Q: What does r²SCAN+rVV10 and r²SCAN give for La<sub>4</sub>N<sub>2</sub>Se<sub>3</sub> (#15)?
A: The wavenumber of the most intense infrared band is 322 cm-1, the band strength A of the most intense IR absorption is 2272 km/mol, the total integrated IR intensity is 8940 km/mol and the max. polar LO freq. is 532 cm-1.

Task: estimate the r²SCAN+rVV10 and r²SCAN result for YAgSn<sub>2</sub>Se<sub>4</sub> (#10).
Answer: wavenumber of the most intense infrared band 119 cm-1, band strength A of the most intense IR absorption 644 km/mol, total integrated IR intensity 3731 km/mol and max. polar LO freq. 201 cm-1

Task: estimate the r²SCAN+rVV10 and r²SCAN result for SrMg2Sb2 (P-3m1).
Answer: wavenumber of the most intense infrared band 221 cm-1, band strength A of the most intense IR absorption 773 km/mol, total integrated IR intensity 1347 km/mol and max. polar LO freq. 265 cm-1

Task: estimate the r2SCAN result for Ca4Al6WO16 (I-4).
Answer: wavenumber of the most intense infrared band 846 cm-1, band strength A of the most intense IR absorption 3250 km/mol, total integrated IR intensity 16232 km/mol and max. polar LO freq. 976 cm-1